| Compound | Space group | Method | E$_f$ [eV atom⁻¹] |
|---|---|---|---|
| LiUSn$_2$S$_5$ | Cmc2$_1$, orthorhombic | r²SCAN+rVV10 | -1.0 |
| Rb$_2$PbTh$_2$Te$_6$ | C2/m, monoclinic | r²SCAN+rVV10 | -1.3 |
| Mg$_4$ZnSSe$_4$ | R3m, rhombohedral | DFT (r2SCAN) | -1.4 |
| Fr6OTe2 | P-3m1 | r²SCAN+rVV10 | -1.2 |